DFT results

[DFT-r2SCAN] Li3AuGa2 in I4_1/amd: interband ε_2 at 0.5 eV = 52, interband ε_2 at 0.75 eV = 51, interband ε_2 at 1 eV = 25, interband ε_2 at 1.25 eV = 13, interband ε_2 at 1.5 eV = 8.5, interband ε_2 at 2 eV = 6.3
[DFT-r2SCAN] YbCo4P12 in Im-3: interband ε_2 at 3 eV = 23, interband ε_2 at 5 eV = 18
[DFT-r2SCAN] Ca2Ni4GeP3 in P-4m2: interband ε_2 at 0.5 eV = 53, interband ε_2 at 0.75 eV = 30, interband ε_2 at 1 eV = 24, interband ε_2 at 1.25 eV = 21, interband ε_2 at 1.5 eV = 13, interband ε_2 at 2 eV = 10
[DFT-r2SCAN] La2IrCu3 in Fmmm: interband ε_2 at 3 eV = 15, interband ε_2 at 5 eV = 5.6
[DFT-r2SCAN] HfTi2As2 in P4/mbm: interband ε_2 at 3 eV = 14, interband ε_2 at 5 eV = 9.9
[DFT-r2SCAN] CaRhSn2 in Cmcm: interband ε_2 at 3 eV = 12, interband ε_2 at 5 eV = 8.1
[DFT-r2SCAN] Sr2PdCuAl4 in Amm2: interband ε_2 at 0.5 eV = 66, interband ε_2 at 0.75 eV = 48, interband ε_2 at 1 eV = 25, interband ε_2 at 1.25 eV = 17, interband ε_2 at 1.5 eV = 15, interband ε_2 at 2 eV = 10
[r²SCAN+rVV10] AuSb3 in R-3m: interband ε_2 at 0.5 eV = 150, interband ε_2 at 0.75 eV = 71, interband ε_2 at 1 eV = 55, interband ε_2 at 1.25 eV = 49, interband ε_2 at 1.5 eV = 42, interband ε_2 at 2 eV = 17
[DFT-r2SCAN] Y3PtAl3Ge2 in P-62m: interband ε_2 at 3 eV = 18, interband ε_2 at 5 eV = 9.2
[DFT-r2SCAN] VWCr2 in P4/mmm: interband ε_2 at 3 eV = 26, interband ε_2 at 5 eV = 15
[DFT-r2SCAN] Sc4MgCu2Ag in R-3m: interband ε_2 at 0.5 eV = 74, interband ε_2 at 0.75 eV = 29, interband ε_2 at 1 eV = 19, interband ε_2 at 1.25 eV = 13, interband ε_2 at 1.5 eV = 11, interband ε_2 at 2 eV = 11
[DFT-r2SCAN] TiRhAu2 in P4/nmm: interband ε_2 at 3 eV = 23, interband ε_2 at 5 eV = 6.5
[DFT-r2SCAN] MgInGa in Amm2: interband ε_2 at 0.5 eV = 175, interband ε_2 at 0.75 eV = 90, interband ε_2 at 1 eV = 58, interband ε_2 at 1.25 eV = 48, interband ε_2 at 1.5 eV = 37, interband ε_2 at 2 eV = 17
[DFT-r2SCAN] Ti4NbCo5 in P4/mmm: interband ε_2 at 3 eV = 28, interband ε_2 at 5 eV = 9.7
[DFT-r2SCAN] Rh4Pd2In2C in P4/mmm: interband ε_2 at 3 eV = 10, interband ε_2 at 5 eV = 7.1
[DFT-r2SCAN] Y2Ga5 in C2/m: interband ε_2 at 3 eV = 21, interband ε_2 at 5 eV = 9.0